First-principles data

Q: What does DFT-r2SCAN give for Ti<sub>11</sub>Ni<sub>4</sub>Ga<sub>9</sub> (Cmmm)?
A: The electrons per atom (filled shells, Ga 4p) is 2.5 and the band centre from the Fermi level (filled shells, Ga 4p) is -3.30 eV.

Q: What does DFT-r2SCAN give for CaHg<sub>4</sub>F<sub>12</sub> (I4/mmm)?
A: The electrons per atom (filled shells, Hg 5d) is 9.7, the band centre from the Fermi level (filled shells, Hg 5d) is -4.56 eV, the electrons per atom (filled shells, F 2p) is 5.7 and the band centre from the Fermi level (filled shells, F 2p) is -2.66 eV.

Task: estimate the DFT-r2SCAN result for Sc<sub>3</sub>NiZn (Cmcm).
Answer: electrons per atom (filled shells, Sc 3d) 2.0, band centre from the Fermi level (filled shells, Sc 3d) -1.45 eV, electrons per atom (filled shells, Ni 3d) 8.9, band centre from the Fermi level (filled shells, Ni 3d) -1.97 eV, electrons per atom (filled shells, Zn 3d) 9.9 and band centre from the Fermi level (filled shells, Zn 3d) -7.40 eV

Q: What does DFT-r2SCAN give for Y5O4(TeO3)2Cl3 (C2/m)?
A: The electrons per atom (filled shells, Cl 3p) is 5.6, the band centre from the valence band top (filled shells, Cl 3p) is -1.43 eV, the electrons per atom (filled shells, O 2p) is 4.9 and the band centre from the valence band top (filled shells, O 2p) is -2.01 eV.

Task: estimate the r²SCAN+U result for K<sub>2</sub>CuPd<sub>3</sub>F<sub>12</sub> (C2/m).
Answer: electrons per atom (filled shells, K 3p) 6.0, band centre from the valence band top (filled shells, K 3p) -12.44 eV, electrons per atom (filled shells, Cu 3d) 9.1, band centre from the valence band top (filled shells, Cu 3d) -3.51 eV, electrons per atom (filled shells, Pd 4d) 8.0 and band centre from the valence band top (filled shells, Pd 4d) -2.93 eV

Q: What does DFT-r2SCAN give for Hf<sub>3</sub>Zr<sub>2</sub>Rh<sub>2</sub> (C2/m)?
A: The electrons per atom (filled shells, Hf 5d) is 2.9, the band centre from the Fermi level (filled shells, Hf 5d) is -2.13 eV, the electrons per atom (filled shells, Zr 4d) is 3.0, the band centre from the Fermi level (filled shells, Zr 4d) is -1.54 eV, the electrons per atom (filled shells, Rh 4d) is 8.3 and the band centre from the Fermi level (filled shells, Rh 4d) is -3.36 eV.

Q: What does DFT-r2SCAN give for Ta<sub>4</sub>InGeC<sub>2</sub> (P-6m2)?
A: The electrons per atom (filled shells, Ta 5d) is 3.9, the band centre from the Fermi level (filled shells, Ta 5d) is -3.62 eV, the electrons per atom (filled shells, In 5s) is 1.1, the band centre from the Fermi level (filled shells, In 5s) is -6.34 eV, the electrons per atom (filled shells, In 5p) is 2.2 and the band centre from the Fermi level (filled shells, In 5p) is -3.68 eV.

Q: What does DFT-r2SCAN give for TaPd<sub>6</sub>Au<sub>5</sub> (Cmmm)?
A: The electrons per atom (filled shells, Ta 5d) is 3.6, the band centre from the Fermi level (filled shells, Ta 5d) is -3.65 eV, the electrons per atom (filled shells, Pd 4d) is 9.3, the band centre from the Fermi level (filled shells, Pd 4d) is -2.81 eV, the electrons per atom (filled shells, Au 5d) is 9.7 and the band centre from the Fermi level (filled shells, Au 5d) is -4.38 eV.